Simulation summary

Crystal & Space group & Method & Result \\
\hline
La6MnGe2S14 & P3 & r²SCAN & C15 -1.5 GPa \\
Ba3Y2F12 & P4/mbm, No. 127 & r²SCAN & C11 87.5 GPa; C12 42.3 GPa; C13 45.0 GPa; C33 113 GPa; C44 20.6 GPa; C66 22.5 GPa \\
Ba4CaZn & P4/mmm & r²SCAN & C11 26.2 GPa; C12 4.3 GPa; C13 7.0 GPa; C33 23.7 GPa; C44 8.7 GPa; C66 3.2 GPa \\
Sc2HfCo2 & C2/c, No. 15 & r²SCAN & C11 171 GPa; C12 78.4 GPa; C13 92.9 GPa; C22 127 GPa; C23 82.9 GPa; C33 159 GPa \\